Simulation summary

Within GGA-PBE, Cs2Cu2Br5I (Fmm2) is found to have a unit cell volume of 1390 Å³, a number of atoms in the cell of 40 and a volume per atom of 34.75 Å³. AgZn2AlS3O (Cm) was studied in GGA-PBEsol, where its unit cell volume equals 283.5 Å³ and its number of atoms in the cell equals 16. FeSi5 (I4/mcm) was studied in HSE12, where its unit cell volume equals 303.6 Å³ and its number of atoms in the cell equals 24. Within r²SCAN, LaAlF6 (R-3) (remark: doubtful: the cell's symmetry or starting geometry may have kept it from a lower structure) is found to have a unit cell volume (hexagonal axes, 24 atoms) of 425.9 Å³ and a volume per atom of 17.74 Å³. BaSnCl6 (Cc) was studied in r²SCAN+rVV10, where its unit cell volume (32 atoms) equals 949.4 Å³. Ta2O5 (Pmmn) was studied in optB88-vdW, where its unit cell volume (14 atoms) equals 196.7 Å³ and its volume per atom equals 14.05 Å³. SnPb7S2Se2Te4 (I4mm) was studied in GGA-PBEsol, where its unit cell volume (32 atoms) equals 962.3 Å³ and its volume per atom equals 30.07 Å³. Within HSE06, BaZn2Sn (R-3m) is found to have a unit cell volume (hexagonal axes) of 334.0 Å³, a number of atoms in the cell of 12 and a volume per atom of 27.84 Å³.